Simulation summary

## rhombohedral FeAgO3 [R-3c]
r2SCAN meta-GGA results
unit-cell volume (hexagonal axes): 309.3 Å³
number of formula units Z: 6

## monoclinic PbBaS2 [Pm]
r²SCAN+rVV10 results
unit-cell volume: 120.4 Å³
number of formula units Z: 1

## δ-CuTi
OFR2 results
unit-cell volume (2 atoms): 27.71 Å³
volume per atom: 13.86 Å³

## cubic perovskite SrSiO3
MACE-MPA-0 (machine-learned potential) results
unit-cell volume: 50.34 Å³
number of formula units Z: 1

## RhPt8Al2 [C2/m]
PET-OMAD-S (machine-learned potential) results
unit-cell volume (Z = 2): 320.8 Å³

## cubic inverse perovskite Ca3SiO
PET-MAD-S 1.6 (machine-learned potential) results
unit-cell volume: 103.3 Å³
number of atoms in the cell: 5

## hcp Tl
PET-OMat-S (machine-learned potential) results
unit-cell volume (2 atoms): 63.06 Å³
volume per atom: 31.53 Å³

## WNi10Cu6Al [Pmm2]
r2SCAN meta-GGA results
unit-cell volume (18 atoms): 200.9 Å³
volume per atom: 11.16 Å³

## tetragonal RhBa2 [P4_2/mnm]
r2SCAN meta-GGA results
unit-cell volume: 245.1 Å³
number of formula units Z: 2

## rhombohedral InCdPSe [R3m]
MACE-MPA-0 (machine-learned potential) results
unit-cell volume (hexagonal axes): 335.0 Å³
number of atoms in the cell: 12
volume per atom: 27.92 Å³

## rhombohedral InZnPdBa [R3m]
r2SCAN meta-GGA results
unit-cell volume (hexagonal axes): 322.6 Å³
number of atoms in the cell: 12
volume per atom: 26.89 Å³

## monoclinic Cd2OS [Cm]
HSE06 hybrid DFT results
unit-cell volume: 324.1 Å³
number of atoms in the cell: 16

## tetragonal Ni4Mn [I4/m]
DFT-LDA results
remark: doubtful
unit-cell volume: 100.3 Å³
number of formula units Z: 2
volume per atom: 10.03 Å³

## tetragonal InSr2BaO [P4/mmm]
r²SCAN+rVV10 results
unit-cell volume (5 atoms): 147.3 Å³
volume per atom: 29.46 Å³

## rhombohedral ordered Ga1.5Al0.5O3 [R3]
MACE-MPA-0 (machine-learned potential) results
unit-cell volume (hexagonal axes): 289.0 Å³
number of atoms in the cell: 30

## orthorhombic Cr2PuB6 [Immm]
r2SCAN meta-GGA results
unit-cell volume (18 atoms): 163.1 Å³

## tetragonal SnCa4As [P4/mmm]
optB88-vdW results
unit-cell volume (Z = 1): 188.9 Å³
volume per atom: 31.49 Å³

## orthorhombic ordered Rb0.25K0.75BrF [Amm2]
DFT (PBEsol) results
unit-cell volume (24 atoms): 582.0 Å³
volume per atom: 24.25 Å³

## ZnNi2O4 [Cm]
r²SCAN+U results
unit-cell volume (Z = 12): 831.6 Å³

## tetragonal Ge2SSe [P4/nmm]
DFT (PBEsol) results
unit-cell volume: 162.4 Å³
number of formula units Z: 2
volume per atom: 20.30 Å³

## tetragonal CuSrSF [P4/nmm]
r2SCAN meta-GGA results
unit-cell volume: 134.2 Å³
number of formula units Z: 2

## monoclinic Ta6S [C2/c]
r2SCAN meta-GGA results
unit-cell volume: 980.6 Å³
number of atoms in the cell: 56

## Ba3Pd4P4 [C2/m]
r2SCAN meta-GGA results
unit-cell volume (22 atoms): 479.2 Å³

## Al3NSb2 [P3m1]
SCAN results
unit-cell volume (6 atoms): 134.1 Å³
volume per atom: 22.35 Å³

## trigonal Pb2TiO6 [P-31m]
WC results
unit-cell volume: 113.5 Å³
number of formula units Z: 1

## GaTi2N MAX phase
r2SCAN meta-GGA results
unit-cell volume: 103.2 Å³
number of atoms in the cell: 8

## Al5Zn [Pmma]
HSE12s results
unit-cell volume: 197.0 Å³
number of formula units Z: 2

## cubic V [Pm-3n]
r2SCAN meta-GGA results
unit-cell volume (8 atoms): 108.1 Å³

## monoclinic HfO2 [C2/m]
DFT (PBEsol) results
unit-cell volume (Z = 8): 342.2 Å³

## Al2Se3 [C2/c]
r2SCAN meta-GGA results
unit-cell volume: 426.6 Å³
number of formula units Z: 4

## monoclinic AsO2 [C2/m]
rev-vdW-DF2 results
unit-cell volume (Z = 8): 299.2 Å³
volume per atom: 12.47 Å³

## cubic ZnTe2 [Pa-3]
r2SCAN meta-GGA results
unit-cell volume (Z = 4): 325.7 Å³